Calculated properties

Calculations on CuAsF₅ (space group C2/c, monoclinic) with r²SCAN+rVV10 yield a repeat distance per layer in the bulk of 3.86 Å and a closest atomic contact between neighboring layers of 2.45 Å.